Computed values

Ba3ScTi2O9 in P-3m1 by PBEsol+U (remark: doubtful) -> near-EF spin polarization -17.25 %
(010)-oriented HfZrVN3 surface in Imm2, 8.9 Å slab by PBEsol (remark: doubtful) -> near-EF spin polarization 44.10 %